DFT results

Task: estimate the r2SCAN result for NiSeS in P213, #198 (temp. 300 K).
Answer: median free path (heat carriers) 41 nm, median speed (heat carriers) 3.0 km/s and median lifetime (heat carriers) 12 ps